Compound & Space group & Method & V orbital moment for magnetization along [111] [μ_B] & V orbital moment for magnetization along [2 −1 −1] [μ_B] \\
\hline
V6AuAs & Pm-3 & r2SCAN + spin-orbit coupling & -0.011 & -0.015 \\